## CoAl(110)/Mo2C(111) interface
r2SCAN+rVV10 results
work of separation: 3.30 J/m²
work of adhesion (at most twice the metal's surface energy): 3.30 J/m²
contact angle: 77 degrees
spacing: 1.70 Å

## MgSe(100) on top of KLaS2(10-14)
r2SCAN+rVV10 results
work of separation: 0.46 J/m²
shortest distance across: 2.59 Å
interface dipole: 0.97 eV

## Ta(110)/HfSiO4(100) interface
r2SCAN+rVV10 results
remark: this method failed its lab check
work of separation: 1.77 J/m²
work of adhesion (at most twice the metal's surface energy): 1.77 J/m²
contact angle: 112 degrees

## Pd(100) on top of Ti2C(100)
r2SCAN+rVV10 results
work of separation: 4.20 J/m²
shortest distance across: 2.12 Å
contact potential: 1.34 eV

## F-43m ZnSe(110) on R-3m CuGaO2(01-12)
r2SCAN+rVV10 results
work of separation: 0.47 J/m²
shortest distance across: 2.10 Å
interface dipole: 0.29 eV

## Al(111) on top of Fe(110)
r2SCAN+rVV10 results
work of separation: 3.71 J/m²
shortest distance across: 2.39 Å
contact potential: -0.870 eV

## F-43m LiZnP(110) on R-3m NaInSe2(10-14)
r2SCAN+rVV10 results
work of separation: 0.693 J/m²
shortest distance across: 2.54 Å
interface dipole: 0.0234 eV

## ErAs(100) on top of Cu(100)
r2SCAN+rVV10 results
work of separation: 1.94 J/m²
shortest distance across: 2.53 Å
contact potential: -0.547 eV